Calculated properties

Compound & Symmetry & System & Functional & Result \\
\hline
Ru(0001)/ML MoS$_{2}$ & - & - & r2SCAN+rVV10 & energy per unit area to separate the interface into unrelaxed slabs 1.749 J m⁻²; interlayer spacing at the contact 2.259 Å; WF of the contact 5.073 eV; E$_{vac}$(with sheet) − E$_{vac}$(without sheet) -0.248 eV \\
tetragonal Hf$_{2}$Fe$_{5}$SiB$_{2}$ & P4/mbm, No. 127 & - & r2SCAN meta-GGA & DOS at the Fermi level (SOC included) 0.43 per eV per atom; atomisation energy per atom including spin-orbit effects 5.56 eV/atom \\
tetragonal PdPtGe & P4/nmm, No. 129 & (100) facet, 5.7 Å film & MS-B86bl & E$_{vac}$ − E$_{F}$ 4.67 eV \\
monoclinic InGaZnO$_{4}$ & P2/m, No. 10 & Al replacing Ga adjacent to Al replacing Ga (Al$_{\mathrm{Ga}}$–Al$_{\mathrm{Ga}}$), an ordered alloy & r2SCAN meta-GGA & pairing energy for Al$_{\mathrm{Ga}}^{×}$ + Al$_{\mathrm{Ga}}^{×}$ ⇌ (Al$_{\mathrm{Ga}}$–Al$_{\mathrm{Ga}}$)$^{×}$ (isolated defects minus complex) 0.00 eV \\